Calculated properties

According to r2SCAN+U shifted to the HSE06 gap, MnAu₂F₈ (P2₁/c, No. 14) has a refractive index at 589 nm (along b) of 1.65, a refractive index at 589 nm (at 33° from c) of 1.99 and a refractive index at 589 nm (at 53° from a) of 2.09.